{"formula": "NbCoSn", "sg": "F-43m", "xc": "r2SCAN+rVV10", "density-of-states mass of the electrons [mₑ]": 3.06, "density-of-states mass of the holes [mₑ]": 6.26, "electrons' least distance to the next band, among the states near their edge [eV]": 0.10, "electron mass in the lightest direction [mₑ]": 1.44, "electron mass in the heaviest direction [mₑ]": 1.44, "distance from the electrons' edge to the other spin's [eV]": 0.00}
{"formula": "BSe", "sg": "P-3m1", "xc": "r2SCAN+rVV10", "remark": "without LO-TO splitting", "highest zone-center phonon [cm-1]": 1041}
{"formula": "CsNdNb2O7", "sg": "P4/mmm", "xc": "r2SCAN", "electrons per atom (filled shells, O 2p)": 4.9, "band centre from the valence band top (filled shells, O 2p) [eV]": -2.52}
{"formula": "AlTaVO6", "sg": "P4_2nm", "xc": "r2SCAN+U", "hole mass (in the ab plane) [m_e]": 6.6, "hole mass (along c) [m_e]": 5.1}
{"formula": "SrPt2Al4", "sg": "Pnma", "xc": "r2SCAN", "states at the Fermi level [per eV per atom]": 0.34}
{"formula": "InAsSe", "sg": "Pnma", "case": "at 300 K", "xc": "r2SCAN+rVV10", "frequency below which heat is carried (50%) [cm-1]": 33, "frequency below which heat is carried (90%) [cm-1]": 88}
{"formula": "Ca5PdAg2", "sg": "Pbam", "xc": "r2SCAN", "absorption of a small sphere in water (400 to 700 nm) [μm²/μm³]": 49, "absorption of a small sphere in water (700 to 1350 nm) [μm²/μm³]": 5.1}
{"formula": "RuIr", "sg": "Pmmn", "xc": "r2SCAN", "colour CIELAB (L*)": 86, "colour CIELAB (a*)": -2, "colour CIELAB (b*)": -4, "colour CIELAB (C*)": 4}
{"formula": "CrV(P2O7)2", "sg": "P1", "xc": "r2SCAN+U", "effective density of valence states at 300 K [per cm³]": 1.6e+20, "distance to the next valence band of its spin [eV]": 0.23, "distance to the valence top of the other spin [eV]": 0.97}
{"formula": "WPd72Si23", "sg": "P1", "xc": "r2SCAN", "density [g/cm³]": 10.07, "energy above competing phases [meV/atom]": 20, "cohesive energy [eV/atom]": 4.84, "states at Fermi level [per eV per atom]": 0.25}
{"formula": "ZrTiN2", "sg": "P4/mmm", "case": "dilute O-for-N substitution", "xc": "r2SCAN", "remark": "with a chemical potential of -2.92 eV for the replaced atom", "heat of solution from its element [eV]": -4.80}
{"formula": "ScRuGe", "sg": "P-62m", "xc": "r2SCAN", "remark": "metallic, and in good metals electrons carry most of the heat", "electronic thermal conductivity by Wiedemann Franz at 300 K [W/(m K)]": 9.5, "bulk over shear modulus": 1.77, "longitudinal sound speed [km/s]": 6.11, "transverse sound speed [km/s]": 3.47, "mean sound speed [km/s]": 3.86, "Debye temperature [K]": 455, "minimum lattice thermal conductivity [W/(m K)]": 1.1}
{"formula": "HfRhCuZn", "sg": "I-4m2", "xc": "r2SCAN", "states at the Fermi level per eV per atom of its element (Hf 5d)": 0.33, "states at the Fermi level per eV per atom of its element (Rh 4d)": 0.21, "states at the Fermi level per eV per atom of its element (Cu 3d)": 0.11, "states at the Fermi level per eV per atom of its element (Zn 3d)": 0.007}
{"formula": "Sr3ZnPtO6", "sg": "R-3c", "case": "Zn vacancy", "xc": "HSE06", "remark": "further charges may be stable", "transition level above valence band (0/-1) [eV]": 0.57, "transition level below conduction band (0/-1) [eV]": 3.83, "transition level above valence band (-1/-2) [eV]": 1.04, "transition level below conduction band (-1/-2) [eV]": 3.35}
{"formula": "(110) Cs2MnCl6 surface", "sg": "Fm-3m", "case": "3.6 Å film", "xc": "HSE06", "surface electron affinity [eV]": 5.02}
{"formula": "carlinite (Tl2S)", "xc": "r2SCAN+rVV10 shifted to the HSE06 gap", "refractive index at 589 nm (across c)": 4.28, "refractive index at 589 nm (along c)": 4.63}